First-principles data

SrNiS3 (space group P6_3/mmc) was studied in PBEsol+DMFT, where its electronic heat capacity coefficient γ equals 3.940 mJ/(mol K²).

Within PBEsol+DMFT, Co7Sn (space group Fm-3m) (on the lattice of Rh7Sn) is found to have an electronic heat capacity coefficient γ of 266.64 mJ/(mol K²).

Within PBEsol+DMFT, a (100)-oriented surface of Hf3NiGe2 (space group Pnma) (10.6 Å film) is found to have an electronic heat capacity coefficient γ of 9.714 mJ/(mol K²).

Within PBEsol+DMFT, TiCo3Al2 (space group Cmmm) is found to have an electronic heat capacity coefficient γ of 15.408 mJ/(mol K²).

Within PBEsol+DMFT, AgIn2NiSb2 (space group F222) is found to have an electronic heat capacity coefficient γ of 7.032 mJ/(mol K²).

Within PBEsol+DMFT, CoPdNi3 (space group Cm) is found to have an electronic heat capacity coefficient γ of 85.55 mJ/(mol K²).

Within PBEsol+DMFT, a (100)-oriented surface of BaRuIrGe2 (space group I-4m2) (12.8 Å film) is found to have an electronic heat capacity coefficient γ of 6.195 mJ/(mol K²).

Within PBEsol+DMFT, BaRu2GeP (space group I4mm) is found to have an electronic heat capacity coefficient γ of 5.500 mJ/(mol K²).

vanadium phosphide (VP) (space group I4_1md) was studied in PBEsol+DMFT, where its electronic heat capacity coefficient γ equals 0.606 mJ/(mol K²).

MoCo4Pt (space group F-43m) was studied in PBEsol+DMFT, where its electronic heat capacity coefficient γ equals 50.988 mJ/(mol K²).

CoNiV2Sb4 (space group P-3m1) (+1.5% biaxial strain in the (0001) plane) was studied in PBEsol+DMFT, where its electronic heat capacity coefficient γ equals 25.928 mJ/(mol K²).

ZrNiBi (space group F-43m) was studied in PBEsol+DMFT, where its electronic heat capacity coefficient γ equals 4.644 mJ/(mol K²).

LaAuPd2 (space group R3m) was studied in PBEsol+DMFT, where its electronic heat capacity coefficient γ equals 4.052 mJ/(mol K²).

Within PBEsol+DMFT, MgLaNi2Ga2 (space group P-3m1) (+1.6% biaxial strain in the (0001) plane) is found to have an electronic heat capacity coefficient γ of 9.312 mJ/(mol K²).

Within PBEsol+DMFT, Ca6Ni2PdIn3 (space group Cmmm) is found to have an electronic heat capacity coefficient γ of 17.94 mJ/(mol K²).

A (100)-oriented surface of Co3Ni (space group Pmmn) (11.9 Å film) was studied in PBEsol+DMFT, where its electronic heat capacity coefficient γ equals 94.76 mJ/(mol K²).

Sr3PdAs4 (space group Immm) was studied in PBEsol+DMFT, where its electronic heat capacity coefficient γ equals 2.824 mJ/(mol K²).

Os2Co3Ge (space group P-3m1) (on the lattice of Fe2Co3Ge) was studied in PBEsol+DMFT, where its electronic heat capacity coefficient γ equals 19.848 mJ/(mol K²).

CoNiAl2 (space group P4/mmm) was studied in PBEsol+DMFT, where its electronic heat capacity coefficient γ equals 10.764 mJ/(mol K²).

Within PBEsol+DMFT, anti-CdI2-type dititanium oxide (Ti2O) is found to have an electronic heat capacity coefficient γ of 3.030 mJ/(mol K²).

Within PBEsol+DMFT, MgVCo4Ga2 (space group P4/mmm) (on the lattice of MgVRh4Ga2) is found to have an electronic heat capacity coefficient γ of 47.712 mJ/(mol K²).

Within PBEsol+DMFT, Pb2RuTaO6 (space group P4/mmm) (-1% biaxial strain in the (110) plane) is found to have an electronic heat capacity coefficient γ of 24.56 mJ/(mol K²).

LaTi2GaC (space group P4/mmm) was studied in PBEsol+DMFT, where its electronic heat capacity coefficient γ equals 20.695 mJ/(mol K²).

VPd2Ge (space group I4/mmm) was studied in PBEsol+DMFT (remark: not the ground state), where its electronic heat capacity coefficient γ equals 36.656 mJ/(mol K²).